[GGA-PBEsol] tetragonal ZnAu₂Mg (P4/mmm): electronic density of states near the Fermi level (within about 0.2 eV) = 0.250 states/eV per atom, Voigt–Reuss–Hill shear modulus = 29.30 GPa, E_Hill = 80.99 GPa, ħω_p (directional average) = 8.702 eV, in-plane Drude plasma frequency = 8.592 eV, intraband plasma energy for polarisation parallel to the c axis = 8.919 eV
[GGA-PBEsol] monoclinic ZrAg₂RbKTe₄ (P2) (remark: doubtful): ε_∞ (isotropic average) = 6.674, directionally averaged long-wavelength refractive index = 2.583
[r²SCAN] monoclinic cesium bisulfate (P2₁/m): elastic constant C44 = 11.0 GPa, elastic constant C55 = 12.9 GPa, elastic constant C66 = 7.2 GPa, elastic constant C15 = -3.9 GPa, elastic constant C25 = -3.4 GPa, elastic constant C35 = -0.4 GPa
[HISS] Mo5Ge3 (I4/mcm), -1.5% uniaxial strain along [001]: calculated band-gap energy = 0.00 eV [experimental value: unstrained Mo5Ge3 (I4/mcm): band gap 0 eV (metallic, no gap)]
[r²SCAN+rVV10] monoclinic Ti₅CsTe₈ (C2/m): N(E_F) with SOC = 0.37 per eV per atom
[DFT-LDA] tetragonal Sn₂ZnMgAs₄ (I4̄), at the lattice parameters of MgCdSn₂As₄: calculated band-gap energy = 0.00 eV
[r²SCAN+rVV10] monoclinic OsTlOCl₄ (C2/m): magnitude of the Os spin magnetic moment with spin-orbit coupling = 0.68 μ_B
[r²SCAN] YAgSe2 (P-421m): electron effective mass = 0.38 m₀